According to GGA-PBE, CuO (P4_2/mmc) has a unit cell volume of 45.40 Å³ and a number of atoms in the cell of 4.
At the r²SCAN level, Hf2Mn2CoGa (C2/m) shows a unit cell volume of 182.8 Å³ and a number of atoms in the cell of 12.
According to GGA-PBE, Sc3InN4 (Cmmm) has a volume of the unit cell of 190.7 Å³ and a number of formula units Z of 2.
According to GGA-PBE, Li4Ge4Ta3NbO20 (Pm) has a conventional cell volume of 403.3 Å³ and a number of formula units Z of 1.
According to HSE06+D3(BJ), TiSnS2Te2 (P3m1) has a cell volume V (6 atoms) of 140.6 Å³.
At the HSE level, Ni3Sb (Pm-3m) shows a unit cell volume (Z = 1) of 49.88 Å³.
According to GGA-PBEsol, TiSiO4 (P2) has a volume of the unit cell of 285.5 Å³ and a number of formula units Z of 3.
At the SG4 level, Nb2NiBi (P21/m) shows a conventional cell volume (8 atoms) of 142.2 Å³.
At the PET-MAD-S 1.6 (machine-learned potential) level, Ge4Sn2S3Te3 (P3m1) shows a cell volume of 315.5 Å³ and a number of atoms in the cell of 12.
At the r²SCAN level, La4Ru4AlGa (C2) shows a unit cell volume of 443.2 Å³ and a number of formula units Z of 2.
At the r²SCAN level, Hf6Po2S (P-3m1) shows a conventional cell volume (Z = 1) of 205.0 Å³ and a volume per atom of 22.78 Å³.
According to r²SCAN+D3(BJ), InCu2SiS4 (I-42m) has a volume of the conventional unit cell of 310.2 Å³ and a number of atoms in the cell of 16.
According to r²SCAN, Ag2SiS2Te (Imm2) has a volume of the conventional unit cell of 293.1 Å³ and a number of atoms in the cell of 12.
At the r²SCAN level, Tl2AcOs3O12 (R-3m) shows a volume of the conventional unit cell (hexagonal axes, 54 atoms) of 764.6 Å³.
At the GGA-PBEsol level, Fe3Pt2PdNi2 (Pmmm) shows a cell volume V (8 atoms) of 100.8 Å³.
At the r²SCAN level, CaZn3O4 (R-3m) shows a volume of the conventional unit cell (hexagonal axes, Z = 3) of 256.4 Å³ and a volume per atom of 10.68 Å³.
According to GGA-PBE, LiAu2As (C2) has a unit cell volume (Z = 8) of 642.9 Å³.
At the MACE-MPA-0 (machine-learned potential) level, CsRbIn2O4 (I-4) shows a cell volume V of 339.5 Å³ and a number of formula units Z of 2.
At the r²SCAN level, Ag2MoO4 (Fd-3m) shows a cell volume V (56 atoms) of 803.6 Å³.
At the r²SCAN+rVV10 level, Ga2V4O9 (P-3c1) shows a unit cell volume of 295.8 Å³ and a number of atoms in the cell of 30.
At the r²SCAN level, ZrTa4B10 (R-3m) shows a cell volume (hexagonal axes) of 431.6 Å³, a number of formula units Z of 3 and a volume per atom of 9.590 Å³.
According to r²SCAN+U, ZrMoO4 (I4_1/amd) has a unit-cell volume (24 atoms) of 252.7 Å³.
At the MACE-MPA-0 (machine-learned potential) level, Ba2ScTaO6 (P4/mmm) shows a cell volume V (10 atoms) of 145.0 Å³.
At the GGA-PBE level, UAg2Ge2 (I4/mmm) shows a cell volume of 200.1 Å³ and a number of atoms in the cell of 10.
According to r²SCAN, Sc2FeCo5B2 (P4/mbm) has a cell volume V of 221.0 Å³, a number of atoms in the cell of 20 and a volume per atom of 11.05 Å³.
At the r²SCAN level, InGaPSb (R3m) shows a cell volume (hexagonal axes) of 329.6 Å³ and a number of atoms in the cell of 12.
According to r²SCAN, Na2Mg(CO3)2 (R-3m) has a cell volume V (hexagonal axes) of 348.2 Å³, a number of formula units Z of 3 and a volume per atom of 10.55 Å³.
According to PBEsol+D3(BJ), MgCd2Te3 (Pm) has a unit cell volume (Z = 2) of 399.3 Å³.
According to GGA-PBEsol, Ag14MnAu (P-1) has a unit cell volume of 264.8 Å³ and a number of formula units Z of 1.
According to r²SCAN, CaCdZnTe2Se (C2) has a cell volume V of 794.3 Å³ and a number of formula units Z of 4.
At the r²SCAN level, FeNi4Cu (Pmmm) shows a cell volume (Z = 1) of 65.28 Å³.
According to r²SCAN, MgLaNi2Zn2 (P-3m1) has a unit cell volume of 105.8 Å³, a number of atoms in the cell of 6 and a volume per atom of 17.64 Å³.